Compound, Symmetry, System, Theory, Bulk modulus B [GPa]
WPdNi2Ge2, P4mm, -, PBEsol, 209
BeInAlTeSe3, P1, -, PBEsol, 42
Ca4Ni2Zn3, C2/m, -, r2SCAN, 41
Ti3AgZn4, Pmmm, -, r2SCAN, 111
BaCrF4, C2/m, -, r²SCAN+U, 39
CrMn3N, Pmn21, -, r2SCAN, 90
Fe6AlSi, P4/mmm, -, PBEsol, 198
RbAgC2, P42/mmc, on the lattice of CsAgC2, PET-OMAD-S (machine-learned potential), 22
Rb2La6SnGeTe6, Fm-3m, -, r²SCAN+rVV10, 48
LaAu2Al3, C2/m, -, r2SCAN, 103
Ca4Cu2Al3, C2/m, -, r2SCAN, 36
CuAuTe4, P2/c, -, r²SCAN+rVV10, 40
BaCo3Cu2, P6/mmm, -, PBEsol, 112
Sr2PdGa2, C2/m, -, r2SCAN, 43
Ba2Zn3Al, P-6m2, -, r2SCAN, 33
Ti4Cr2Ge5, Ibam, -, r2SCAN, 120